Cs2SrMgBi2 (Pccm) was studied in DFT-PBE, where its net moment equals 0.00 μB/formula unit. L12 PtNi3 was studied in DFT (LDA), where its total spin moment per formula unit equals 2.20 μB. tetragonal Nb5Ge3 was studied in DFT-PBE, where its magnetic moment equals 0.00 μB per formula unit. orthorhombic calcium bismuth tantalate was studied in r2SCAN+rVV10, where its magnetic moment equals 0.00 μB per formula unit.